We ran HSEsol on Eu2Fe4AsP3 (Amm2) (on the lattice of Eu2Pd4AsP3) and found that its total magnetic moment per atom is 2.4 Bohr magnetons per atom.
We ran DFT (r2SCAN) on LaLiMg2 (P4_2/mmc, No. 131) and found that its total magnetic moment per atom is 0.0 Bohr magnetons per atom.
We ran DFT (r2SCAN) on BLiY (Cmcm, No. 63) and found that its total magnetic moment per atom is 0.0 Bohr magnetons per atom.
We ran DFT (r2SCAN) on BaCV (P2/c, No. 13) (remark: the magnetic order is undecided) and found that its total magnetic moment per atom is 0.0 Bohr magnetons per atom.
We ran DFT (r2SCAN) on Sr2ZnTeO6 (P21/c) and found that its total magnetic moment per atom is 0.0 Bohr magnetons per atom.
We ran r2SCAN+rVV10 on KCdPu2Br8 (P2/m) and found that its total magnetic moment per atom is 0.9 Bohr magnetons per atom.
When Ag16B8Ga7S32Sc (I-4, No. 82) is calculated with r2SCANh, the total magnetic moment per atom is 0.0 Bohr magnetons per atom.
When CrRu4Ga2Al (I4mm) is calculated with DFT (r2SCAN), the total magnetic moment per atom is 0.2 Bohr magnetons per atom.
We ran r2SCAN+U on HfNiO3 (R-3, No. 148) and found that its total magnetic moment per atom is 0.0 Bohr magnetons per atom.
When P3Ru2Ti (C2/m, No. 12) is calculated with r2SCAN+rVV10, the total magnetic moment per atom is 0.0 Bohr magnetons per atom.
We ran HSE06+D3 on gallium monosulfide (GaS) (R3m, No. 160) and found that its total magnetic moment per atom is 0.0 Bohr magnetons per atom.
When GaIn2Ti9 (P4/mmm, No. 123) is calculated with DFT (r2SCAN), the total magnetic moment per atom is 1.1 Bohr magnetons per atom.